Calculated properties

According to r2SCAN+rVV10, chalcopyrite AgInTe₂ has a principal component of the electric field gradient at the silver site of 1.10 ×10²¹ V/m², a η of the EFG at Ag of 0.00, a principal component of the electric field gradient at the indium site of -0.069 ×10²¹ V/m², a η of the EFG at In of 0.00, a magnitude of C_Q(In) of 1.28 MHz and a maximum indium nuclear quadrupole resonance (NQR) frequency of 0.213 MHz.